Simulation summary

Crystal & Functional & Interfacial distance [Å] \\
\hline
Re(0001) on Mo2C(101) (ζ-Fe2N structure) & r2SCAN+rVV10 & 1.94 \\
Ag(001) on Pb-ended PbTiO3(100) (tetragonal perovskite structure) & r2SCAN+rVV10 & 2.70 \\
Ta (110)/LaScO3 (001) & r2SCAN+rVV10 & 1.85 \\
Rh (111)/Mg-terminated KMgF3 (001) & r2SCAN+rVV10 & 2.53 \\
Ni (001)/corundum-structured In2O3 (0001) & r2SCAN+rVV10 & 1.78 \\
Re(0001) on TeO2(101) (paratellurite structure) & r2SCAN+rVV10 & 1.83 \\
Mg (0001)/zinc blende-structured SiC (110) & r2SCAN+rVV10 & 1.84 \\
Pd (001)/Bi2O3 (010) & r2SCAN+rVV10 & 1.80 \\
Pb (111)/AlF3 (01−12) & r2SCAN+rVV10 & 2.82 \\
Re(0001) on YVO4(100) (zircon structure) & r2SCAN+rVV10 & 1.91 \\